First-principles data

| Compound | Symmetry | Case | Functional | Result |
|---|---|---|---|---|
| SrLaAsS | R3m | [11$\bar{2}$0]–[0001] shear strain: +5.4% | r²SCAN | lowest zone-center optical phonon frequency (negative if imaginary) 87.66 cm^-1; one-third of the trace of the high-frequency dielectric tensor 7.532; static refractive index n(0) averaged over directions 2.744 |
| SrRuO$_3$(010) (Pnma) deposited on GaP(100) (F$\bar{4}$3m) | - | - | r²SCAN+rVV10 | minimum distance across the interface d$_{min}$ 1.84 Å; interface dipole 0.71 eV |
| La2PtGe3 | P-3m1 | - | r²SCAN | theoretical density 8.23 g cm⁻³; decomposition energy (negative if stable) -35 meV per atom; atomisation energy per atom 5.26 eV atom⁻¹; N(E$_F$) 0.36 per eV per atom |
| Lu$_6$IrO$_{12}$ | R$\bar{3}$ | - | r²SCAN and HSE06 | wavenumber of the most intense infrared band 352 cm^-1; I$_{IR}$ of the strongest band 5665 km/mol; total infrared absorption intensity 19075 km/mol; frequency of the highest polar LO mode 695 cm^-1 |